r²SCAN+rVV10 run on AtHRa (space group P4/nmm, tetragonal) finished: field gradient Vzz (At) = 4.33 ×10²¹ V/m², field gradient's asymmetry (At) = 0.00
DFT-r2SCAN run on C2LaPa (space group R-3m, rhombohedral), (10-14) surface (remark: on (10−14), next to C, La and Pa) finished: barrier to splitting gaseous N2 in r2SCAN = 0.32 eV, energy of N2's fragments side by side in r2SCAN = -2.39 eV
DFT-r2SCAN run on GeLi2Se4Th (space group P2/m, monoclinic), on the lattice of Li2ThSnSe4 finished: lowest optical phonon at the zone centre (negative if imaginary) = -97.65 cm⁻¹, mean electronic relative permittivity = 7.778, long-wavelength refractive index (mean over directions) = 2.789
DFT-r2SCAN run on Sc4Pd2AgGa (space group R-3m) finished: formation energy = -0.7 eV/atom